DFT results

With DFT-r2SCAN, we obtain for Ga4Al2O9 (space group P-3c1) a net magnetic moment of 0.00 μB/formula unit. With DFT-r2SCAN, we obtain for NiAl3SiN5 (space group Pmna) a net magnetic moment of 0.00 μB/formula unit. Calculations on InGaSeS (space group R3m) with r2SCAN+rVV10 yield a net magnetic moment of 0.00 μB/formula unit. Calculations on BaNi2Ge2 (space group I4/mmm) with DFT-PBE yield a net magnetic moment of 0.00 μB/formula unit. With DFT-PBE, we obtain for HfPd (space group Pm-3m) a net magnetic moment of 0.00 μB/formula unit. Calculations on MgHf2B3 (space group P-3m1) with DFT-r2SCAN yield a net magnetic moment of 0.00 μB/formula unit. Calculations on PbSnF6 (space group R-3) with DFT-HSE06 yield a net magnetic moment of 0.00 μB/formula unit. With AM05+U, we obtain for GdNi2Pd2In (space group Imm2) (remark: another spin order may be lower) a net magnetic moment of 7.02 μB/formula unit. With DFT-r2SCAN, we obtain for Dy2MoO5 (space group C2/m) (remark: 4f moments left out) a net magnetic moment of 0.00 μB/formula unit. Calculations on MgZnO2 (space group Pna21) with DFT-r2SCAN yield a net magnetic moment of 0.00 μB/formula unit. With r2SCAN+rVV10, we obtain for Cu3AuF8 (space group C2/m) (remark: not the ground state) a net magnetic moment of 2.00 μB/formula unit. With DFT-r2SCAN, we obtain for orthorhombic YF3 (space group Pnma) a net magnetic moment of 0.00 μB/formula unit. With DFT-r2SCAN, we obtain for Al2MoO6 (space group I41/amd) a net magnetic moment of 0.00 μB/formula unit. With DFT-r2SCAN, we obtain for MgZn2O3 (space group Imm2) a net magnetic moment of 0.00 μB/formula unit. Calculations on Cu2SeSO8 (space group Amm2) with PBE+U (remark: another spin order may be lower) yield a net magnetic moment of 2.00 μB/formula unit. With DFT-HSE06, we obtain for Bi2Sn3O9 (space group P63/m) a net magnetic moment of 0.00 μB/formula unit. Calculations on Sc5OsPb3 (space group P63/mcm) with DFT-r2SCAN yield a net magnetic moment of 0.00 μB/formula unit. With r2SCAN+rVV10, we obtain for ScRuSb (space group Pnma) a net magnetic moment of 0.00 μB/formula unit. With DFT-r2SCAN, we obtain for cubic perovskite SrMnO3 a net magnetic moment of 0.00 μB/formula unit. With DFT-PBE, we obtain for Lu2FeAs2 (space group Cmc21) a net magnetic moment of 0.00 μB/formula unit. Calculations on Cr3Ir13 (space group Amm2) with DFT-r2SCAN (remark: another spin order may be lower) yield a net magnetic moment of 5.50 μB/formula unit. With r2SCAN+U, we obtain for Tl2CrF6 (space group P-3m1) a net magnetic moment of 0.00 μB/formula unit. Calculations on LiPt2Ga4 (space group R-3m) with DFT-r2SCAN yield a net magnetic moment of 0.00 μB/formula unit. With DFT-HSE06, we obtain for GaAlAsP (space group R3m) a net magnetic moment of 0.00 μB/formula unit. With r2SCAN+rVV10, we obtain for CdTe3 (space group Cc) a net magnetic moment of 0.00 μB/formula unit. Calculations on RuO3 (space group P21) with HSE06+D3 yield a net magnetic moment of 0.00 μB/formula unit. With DFT-r2SCAN, we obtain for ScHfGe2N5 (space group Pnma) a net magnetic moment of 0.00 μB/formula unit. Calculations on Rb2PdI2Br4 (space group I4/mmm) with DFT-PBE yield a net magnetic moment of 0.00 μB/formula unit. Calculations on Ti4CO5 (space group C2) with DFT-r2SCAN yield a net magnetic moment of 0.00 μB/formula unit. With HSE06+D3(BJ), we obtain for VSn4Te10 (space group P-3m1) (remark: another spin order may be lower) a net magnetic moment of 1.81 μB/formula unit. With DFT-r2SCAN, we obtain for LaSn3As4 (space group R-3m) a net magnetic moment of 0.00 μB/formula unit. Calculations on Ag8Al7TcF32 (space group P-1) with DFT-r2SCAN yield a net magnetic moment of 4.00 μB/formula unit.